DFT results

compound  symmetry  method  result
Cs8Cd7In8ReF48  Cm  r2SCAN  shear modulus 17 GPa; E 43 GPa
MnV3O9  C2/c  r2SCAN+U  shear modulus 25.0 GPa; E 62.3 GPa; Poisson coefficient 0.25; density 2.99 g cm⁻³; bulk modulus B 38.3 GPa; universal anisotropy index (5G_V/GR + KV/KR − 6) 0.61
La2Pd4CuSi3  P-4m2  r2SCAN  shear modulus 34.5 GPa; E 94.8 GPa; Poisson coefficient 0.37; density 7.70 g cm⁻³; bulk modulus B 126 GPa; universal anisotropy index (5G_V/GR + KV/KR − 6) 1.1
C10H12CuN2O8S2  P2_1/c  r2SCAN+rVV10  shear modulus 9.1 GPa; E 24.2 GPa; Poisson coefficient 0.33; density 2.03 g cm⁻³; bulk modulus B 19.8 GPa; universal anisotropy index (5G_V/GR + KV/KR − 6) 3.3
YFeSi3  I4mm  r2SCAN  shear modulus 72 GPa; E 183 GPa
Cs2WO4  Pnma  r2SCAN  shear modulus 6.1 GPa; E 16.6 GPa; Poisson coefficient 0.37; density 5.19 g cm⁻³; bulk modulus B 21.3 GPa; universal anisotropy index (5G_V/GR + KV/KR − 6) 6.4
CaRh3Si2  P6/mmm  r2SCAN  shear modulus 90 GPa; E 230 GPa
NiAu3O6  C2/c  r2SCAN+U  shear modulus 22 GPa; E 59 GPa